Al4AsN2Sb (space group P-42m) by PBEsol => unit-cell volume (Z = 1) 132.9 Å³, volume per atom 16.62 Å³